Computed values

compound, symmetry, functional, remark, result
Ba3RuP3, Pnma, DFT (r2SCAN), -, total magnetic moment 0.00 μB/formula unit
Ag2 Br4 Fe1, Pmn21, r2SCAN+U+rVV10, the magnetic order is undecided, total spin moment per formula unit 0.00 μB
Ge3 S8 Si1, C2, r2SCAN+rVV10, -, net magnetic moment 0.00 μB per formula unit
Eu1 Ni1 P1, P-6m2, DFT (r2SCAN), -, magnetic moment 6.61 μB/formula unit
In5 K1 S8, C2/m, r2SCAN+rVV10, -, magnetic moment 0.00 μB/formula unit
cobalt metastannate (CoSnO3), R3c, r2SCAN+U, -, total magnetization 0.00 μB per formula unit
Ca1 O4 Ru1, I41/amd, DFT (r2SCAN), -, net moment 0.00 μB/formula unit
La2Co4SbAs3, Amm2, DFT (r2SCAN), another spin order may be lower, magnetic moment per formula unit 3.93 μB
Co8 Rh1, I4/mmm, DFT-PBEsol, -, net moment 13.74 μB/formula unit
Cr2 Fe1 O6 Sn1, R3, DFT-PBEsol, another spin order may be lower, net moment per formula unit 2.00 μB
RbKMnF5, C2/m, PBE+U, another spin order may be lower, magnetic moment per formula unit 4.0 μB
Ti2MnFeIr2Al2, P-4m2, DFT-PBEsol, -, total spin moment per formula unit 0.89 μB
As3 Y4, R-3m, optB86b-vdW, -, total spin moment 0.00 μB/formula unit
O1 Ru1 Zr6, P-1, DFT (r2SCAN), -, total magnetic moment per formula unit 0.00 μB
Er1 In1 O3, Ibca, DFT (r2SCAN), 4f moments left out, total spin moment 0.00 μB per formula unit
AgPt8Sn7S8, P1, DFT (r2SCAN), -, total magnetic moment per formula unit 0.00 μB
vanadium(III) oxyfluoride (VOF), P21/c, revTPSS, -, magnetic moment 2.00 μB/formula unit
Pt1 Se6 Sn1 V1, P3m1, rev-vdW-DF2, another spin order may be lower, total magnetic moment per formula unit 1.24 μ_B
manganese(II) chloride (MnCl2), P-31m, DFT (r2SCAN), -, magnetic moment per formula unit 1.67 μB
Si2 Th1 Y1, C2/c, DFT (r2SCAN), -, magnetic moment 0.00 μB/formula unit
Ga1 Ho6 Ni2, Immm, DFT (r2SCAN), 4f moments left out, total spin moment per formula unit 0.00 μB
Ag1 Lu1 O1 Se1, Pmmn, r2SCAN+D4, -, total spin moment 0.00 μB per formula unit
Al2 Co4 Hf1 Mn1, P4/mmm, DFT (r2SCAN), -, total magnetic moment 5.02 μB per formula unit
Cs8Ga7TcO16(OH)4, P1, r2SCAN+rVV10, -, total magnetic moment 0.00 μB per formula unit
Sb2 Tc1, Pnnm, r2SCAN+rVV10, -, magnetic moment per formula unit 0.97 μB
Co2 Cu1 Hf1, P4/mmm, BLYP, -, total magnetization 0.73 μB per formula unit
Cr1 N4 Ti4, I4/m, DFT (r2SCAN), another spin order may be lower, magnetic moment 1.27 μB/formula unit
Ra3Pd2PtCd3, P-62m, DFT-PBE, -, magnetic moment per formula unit 0.00 μB
V6 W1 Y1, P4/nmm, DFT (r2SCAN), -, net magnetic moment 0.00 μB/formula unit
Lu2MnTiO6, P21/c, hybrid DFT (HSE06), -, magnetic moment 0.00 μB/formula unit
silver orthosilicate (Ag4SiO4), I-4m2, DFT (r2SCAN), -, total magnetic moment per formula unit 0.00 μ_B
F6 Ga2 Mo1 Na1, Fm-3m, MS1, another spin order may be lower, magnetic moment per formula unit 3.0 μB